Simulation summary

When NiCu (C2/m, No. 12) is calculated with PET-OMat-S (machine-learned potential), the volume of the conventional unit cell (Z = 4) is 89.50 Å³.

We ran PET-OMAD-S (machine-learned potential) on Ga<sub>2</sub>AsSb (P3m1, No. 156) and found that its volume of the unit cell is 102.2 Å³ and its number of formula units Z is 1.

We ran DFT-PBE on YScGaN3 (P3m1) and found that its cell volume V is 71.56 Å³ and its number of atoms in the cell is 6.

When MgCd<sub>2</sub>Se<sub>3</sub> (P3m1, No. 156) is calculated with PET-OMAD-S (machine-learned potential), the unit cell volume (Z = 1) is 164.9 Å³.

When Ti<sub>2</sub>MoPd (P4/mmm, No. 123) is calculated with EAM (force field), the cell volume V is 66.61 Å³ and the number of atoms in the cell is 4.

We ran DFT-PBE on GeSiO<sub>4</sub> (Cmmm, No. 65) and found that its unit cell volume is 107.1 Å³ and its number of formula units Z is 2.

When CdAg (R-3m, No. 166) is calculated with BEEF-vdW, the cell volume (hexagonal axes, Z = 3) is 122.6 Å³.

We ran vdW-DF-C09 on NiAsSe (Immm, No. 71) and found that its cell volume V (Z = 4) is 213.5 Å³.

When Ge<sub>3</sub>S<sub>3</sub>Se<sub>2</sub>Te (P3m1, No. 156) is calculated with r2SCAN+rVV10, the unit cell volume (9 atoms) is 198.7 Å³ and the volume per atom is 22.08 Å³.

We ran MACE-MPA-0 (machine-learned potential) on LuOF (R-3m, No. 166) and found that its volume of the unit cell (hexagonal axes, Z = 6) is 223.3 Å³.

When GaAlN2 (R3m) is calculated with DFT-PBE, the conventional cell volume (hexagonal axes, 12 atoms) is 134.4 Å³.

We ran r2SCAN0 on ThOTe (P4/nmm, No. 129) (remark: it relaxed far from the starting structure) and found that its unit cell volume is 145.5 Å³, its number of formula units Z is 2 and its volume per atom is 24.25 Å³.

We ran SCAN+rVV10 on HfZrTiTe<sub>6</sub> (R3, No. 146) and found that its unit cell volume (hexagonal axes, Z = 3) is 798.1 Å³.

When ordered LiSe<sub>0.75</sub>S<sub>0.25</sub> (P3m1, No. 156) is calculated with BLYP, the conventional cell volume (8 atoms) is 162.5 Å³.

When ScZr<sub>4</sub>Si<sub>3</sub> (I4/mcm, No. 140) is calculated with DFT-r2SCAN, the volume of the conventional unit cell is 614.7 Å³, the number of formula units Z is 4 and the volume per atom is 19.21 Å³.

We ran PET-OMat-S (machine-learned potential) on Sn4InSb3Se10 (Pm) and found that its unit cell volume is 521.9 Å³, its number of atoms in the cell is 18 and its volume per atom is 29.00 Å³.